Simulation summary

Formula & Space group & Case & Theory & Sb IS vs. InSb [mm/s] & Quadrupolar coupling constant at the Sb nucleus [mm/s] & zz component of the Sb electric-field-gradient tensor in its principal axis system [×10²¹ V/m²] & Quadrupole asymmetry parameter for antimony \\
\hline
BaSbP$_{2}$O$_{8}$ & #147 & 121Sb Mössbauer parameters & r²SCAN & -3.90 & 1.13 & -2.59 & 0.00 \\
SnTi$_{5}$Sb$_{2}$ & #140 & 121Sb Mössbauer parameters & r²SCAN & 2.28 & -6.23 & 14.2 & 0.51 \\
SnSrSb & #129 & 121Sb Mössbauer parameters & r2SCAN+rVV10 & 0.53 & -11.41 & 26.0 & 0.00 \\
GaPb$_{2}$SbS$_{5}$ & #36 & 121Sb Mössbauer parameters & r²SCAN & -6.92 & 7.28 & -16.6 & 0.08 \\
Pd8Sb2Se & C2/m & 121Sb Mössbauer spectrum & r²SCAN & 1.81 & -1.54 & 3.50 & 0.33 \\
CeNa$_{2}$Sb$_{2}$S$_{6}$ & #12 & 121Sb Mössbauer parameters & r2SCAN+rVV10 & -8.51 & -1.78 & 4.07 & 0.19 \\
RhSc$_{6}$Sb$_{2}$ & #189 & 121Sb Mössbauer parameters & r²SCAN & 1.81 & 0.45 & -1.02 & 0.00 \\
MgKSb & #129 & 121Sb Mössbauer parameters & r2SCAN+rVV10 & 1.25 & -0.60 & 1.37 & 0.00 \\